{"formula": "half-Heusler yttrium platinum antimonide", "xc": "r2SCAN + SOC", "valence split off energy [eV]": 0.72, "valence spin splitting [meV]": 2, "conduction spin splitting [meV]": 0.00}
{"formula": "rhombohedral AlLaCaGeO6(10-14) surface", "sg": "R3", "xc": "r2SCAN", "surface energy [J/m2]": 1.50}
{"formula": "tetragonal Ga5Co2Hf", "sg": "I4/mmm", "xc": "r2SCAN", "electrons per atom (filled shells, Hf 5d)": 3.4, "band centre from the Fermi level (filled shells, Hf 5d) [eV]": -2.80, "electrons per atom (filled shells, Co 3d)": 8.0, "band centre from the Fermi level (filled shells, Co 3d) [eV]": -1.71, "electrons per atom (filled shells, Ga 4s)": 1.0, "band centre from the Fermi level (filled shells, Ga 4s) [eV]": -7.09}
{"formula": "trigonal Zn2Cu2Sr3Sb4", "sg": "P-3m1", "xc": "HSE06", "calculated band gap with spin-orbit coupling [eV]": 0.00}
{"formula": "monoclinic Bi2Au2PdSb2", "sg": "C2/m", "xc": "r2SCAN+rVV10", "field gradient Vzz (Pd) [×10²¹ V/m²]": -2.20, "quadrupole coupling size (Pd) [MHz]": 35.2, "highest NQR line (Pd) [MHz]": 10.4, "field gradient Vzz (Bi) [×10²¹ V/m²]": 27.8, "field gradient's asymmetry (Bi)": 0.07}
{"formula": "zinc tin gallium oxide glass (Sn/(Zn+Sn+Ga) = 0.32, Ga/(Zn+Sn+Ga) = 0.27)", "xc": "r2SCAN+rVV10", "remark": "a learned potential made the glass", "electronic dielectric constant": 4.01, "static dielectric constant": 13.5}
{"formula": "LaRu2Ge2", "sg": "I4/mmm", "case": "on the lattice of LaCo2Ge2", "xc": "PBEsol", "lowest optical phonon at the zone centre (negative if imaginary) [cm⁻¹]": 128.8}
{"formula": "hexagonal AgCuBa2P2", "sg": "P-6m2", "xc": "r2SCAN+rVV10", "quadrupole coupling size (Cu) [MHz]": 57.4, "highest NQR line (Cu) [MHz]": 28.7, "field gradient Vzz (Ag) [×10²¹ V/m²]": 27.0, "field gradient's asymmetry (Ag)": 0.00}